[r2SCAN+rVV10] Cs2WSe4 [Pnma]: E_f = -1.04 eV atom⁻¹
[r2SCAN+U] γ-magnesium orthogermanate: ρ_calc = 4.39 g cm⁻³, E_hull (compound itself excluded from the hull) = -18 meV per atom [experiment: density = 4.38 g/cm³ (spinel)]